Formula	Symmetry	Functional	Result
GaN(111)A [F4̄3m]/Ca₂SnO₄(010) [Pbam] stack	-	r2SCAN+rVV10 with HSE06 band edges	valence offset (film less substrate) 1.13 eV; conduction offset (film less substrate) -0.336 eV
NaGe₆As₆	C2/m	r²SCAN	reflectance (450 nm) 39 %; reflectance (550 nm) 35 %; reflectance (633 nm) 33 %; reflectance (650 nm) 32 %